First-principles data

r2SCAN + spin-orbit coupling predicts that Fe2PtAu [Pmmm] has an Au orbital moment for magnetization along the b axis of 0.031 μB and a gold orbital moment m$_{orb}$ for S ∥ c of 0.039 μB.

r2SCAN + spin-orbit coupling gives Ag2GaCrF8 [Cmmm] a Cr orbital moment for magnetization along the b axis of -0.029 μB and an orbital moment of Cr for a-axis magnetisation of -0.029 μB.

r2SCAN + spin-orbit coupling gives tetragonal AlFeW [I4mm, #107] an orbital magnetic moment of iron with spins along [1 $\bar{1}$ 0] of 0.075 μB, a tungsten orbital moment m$_{orb}$ for S ∥ c of -0.003 μB and an iron orbital moment m$_{orb}$ for S ∥ c of 0.068 μB.

r2SCAN + spin-orbit coupling predicts that tetragonal AuNiV [I4mm, #107] has a vanadium orbital moment m$_{orb}$ for S ∥ c of 0.021 μB.

r2SCAN + spin-orbit coupling predicts that rhombohedral Fe$_8$NbY$_3$ [R3m, #160] has a niobium orbital moment m$_{orb}$ for S ∥ c of -0.029 μB and an orbital moment of Nb for a-axis magnetisation of -0.029 μB.

r2SCAN + spin-orbit coupling gives tetragonal Co$_4$Ti$_3$Sc [P4/mmm, #123] a cobalt orbital moment m$_{orb}$ for S ∥ c of 0.040 μB and an orbital moment of Co for a-axis magnetisation of 0.040 μB.

r2SCAN + spin-orbit coupling gives GeVSe3 [P21/m] a V orbital moment for magnetization along the b axis of -0.029 μB.

r2SCAN + spin-orbit coupling predicts that tetragonal SnPd$_6$Ni [P4/mmm, #123] has a nickel orbital moment m$_{orb}$ for S ∥ c of 0.091 μB and a Ni orbital moment for magnetization along the b axis of 0.088 μB.